Simulation summary

| formula | space group | method | result |
|---|---|---|---|
| erbium gallium oxide (Er3GaO) | Pm-3m, cubic | sX-LDA | computed electronic band gap 0.00 eV |
| cesium rubidium hafnium selenide (CsRbHfSe3) | C2/c, monoclinic | r2SCAN+rVV10 | average Bader volume per Cs atom 41.5 Å^3; average Bader volume per Rb atom 29.0 Å^3; average Bader volume per Hf atom 14.9 Å^3; average Bader volume per Se atom 41.9 Å^3 |